Simulation summary

NaAlO2 (I-42d) | r²SCAN+rVV10 | mass density: 2.84 g/cm^3 | E$_{hull}$ (compound itself excluded from the hull): 11 meV per atom | cohesive energy: 5.47 eV/atom [experimental value: NaAlO2 (β, Pna21): density 2.693 g/cm³]
Ti6BeGe2 (P-62m) | r²SCAN | mass density: 5.20 g/cm^3 | E$_{hull}$ (compound itself excluded from the hull): 4 meV per atom | electronic density of states at the Fermi level N(E$_{F}$): 0.65 per eV per atom
Cu2MgSiTeSe3 (Cm) | r²SCAN+rVV10 | mass density: 4.91 g/cm^3 | E$_{hull}$ (compound itself excluded from the hull): 56 meV per atom | cohesive energy: 3.72 eV/atom
triclinic CuTa$_{2}$O$_{6}$ (P$\bar{1}$) | GGA-PBEsol (remark: doubtful: the cells may differ in a second way, such as a distortion that only some of them made, so their differences needn't come from the stated change) | mass density: 7.736 g/cm^3
orthorhombic Y$_{3}$VO$_{6}$ (Cmc2$_{1}$) | r²SCAN+U | mass density: 5.13 g/cm^3 | E$_{hull}$ (compound itself excluded from the hull): 70 meV per atom
monoclinic TiTa$_{2}$AgZnSn$_{2}$Ge (Cm) | r²SCAN | mass density: 9.68 g/cm^3 | E$_{hull}$ (compound itself excluded from the hull): 104 meV per atom | cohesive energy: 4.58 eV/atom | electronic density of states at the Fermi level N(E$_{F}$): 0.38 per eV per atom
a-Ge$_{30}$Te$_{34}$Se$_{36}$ (at.%) | r²SCAN+rVV10 (remark: a learned potential made the glass) | ρ: 4.77 g/cm^3
rhombohedral Cd$_{2}$TiNbO$_{6}$ (R$\bar{3}$) | r²SCAN | mass density: 5.18 g/cm^3 | E$_{hull}$ (compound itself excluded from the hull): 31 meV per atom | cohesive energy: 5.45 eV/atom
orthorhombic Ta$_{2}$SbO$_{6}$F (Imma) | r²SCAN | mass density: 7.03 g/cm^3 | E$_{hull}$ (compound itself excluded from the hull): 166 meV per atom | cohesive energy: 6.20 eV/atom
SmHfF7 (P21) | r²SCAN+rVV10 | mass density: 5.46 g/cm^3 | E$_{hull}$ (compound itself excluded from the hull): 51 meV per atom
YB3C3 (Pm-3n) | r²SCAN | mass density: 4.72 g/cm^3 | E$_{hull}$ (compound itself excluded from the hull): 313 meV per atom | cohesive energy: 6.62 eV/atom
rhombohedral Ti$_{2}$W$_{2}$AlC$_{3}$ (R$\bar{3}$m) | r²SCAN | mass density: 9.43 g/cm^3 | E$_{hull}$ (compound itself excluded from the hull): 17 meV per atom | cohesive energy: 7.04 eV/atom | electronic density of states at the Fermi level N(E$_{F}$): 0.39 per eV per atom
cubic La$_{3}$ZrO (Pm$\bar{3}$m) | r²SCAN+rVV10 | mass density: 6.69 g/cm^3 | E$_{hull}$ (compound itself excluded from the hull): 87 meV per atom | electronic density of states at the Fermi level N(E$_{F}$): 0.94 per eV per atom
orthorhombic ordered HgSe$_{0.25}$S$_{0.75}$ (Pmn2$_{1}$) | r²SCAN+rVV10 | mass density: 7.68 g/cm^3 | E$_{hull}$ (compound itself excluded from the hull): 42 meV per atom | cohesive energy: 2.07 eV/atom | electronic density of states at the Fermi level N(E$_{F}$): 0.00 per eV per atom
monoclinic Rb$_{2}$Cd$_{2}$O$_{3}$ (C2/m) | r²SCAN | mass density: 5.17 g/cm^3 | cohesive energy: 2.98 eV/atom
orthorhombic In$_{5}$Ga (Cmmm) | r²SCAN (remark: elastically unstable) | mass density: 7.12 g/cm^3
CsPa3O8 (R-3m) | r²SCAN+rVV10 | mass density: 8.50 g/cm^3 | cohesive energy: 7.32 eV/atom
Be2Ge2As3P (C2) | r²SCAN | mass density: 4.54 g/cm^3 | E$_{hull}$ (compound itself excluded from the hull): 3 meV per atom | cohesive energy: 3.68 eV/atom
monoclinic W$_{2}$Si$_{3}$O$_{12}$ (C2/c) | r²SCAN | mass density: 5.09 g/cm^3 | E$_{hull}$ (compound itself excluded from the hull): 43 meV per atom | cohesive energy: 6.41 eV/atom
tetragonal NiIn$_{4}$Cu$_{2}$ (I4/mmm) | r²SCAN | mass density: 8.548 g/cm^3 | average nearest-neighbor distance: 2.730 angstrom | cell parameter a: 6.261 angstrom | length of lattice vector c: 6.394 angstrom | average distance from the In site to its 10 nearest neighbors: 2.890 angstrom
amorphous Sr40Al30Si30 oxide | r²SCAN+rVV10 (remark: a learned potential made the glass) | ρ: 3.49 g/cm^3
Tb2Cr2C3 (C2/m) | r²SCAN | mass density: 8.01 g/cm^3 | E$_{hull}$ (compound itself excluded from the hull): -11 meV per atom | electronic density of states at the Fermi level N(E$_{F}$): 0.43 per eV per atom
AuCu3-type UGe$_{3}$ (Pm$\bar{3}$m) | r²SCAN | mass density: 9.98 g/cm^3 [experimental value: density 10.245 g/cm³ (Cu3Au type, X-ray)]
SnHfBaTe5 (No. 1) | r²SCAN | mass density: 6.04 g/cm^3 | E$_{hull}$ (compound itself excluded from the hull): 87 meV per atom | cohesive energy: 3.78 eV/atom | electronic density of states at the Fermi level N(E$_{F}$): 0.32 per eV per atom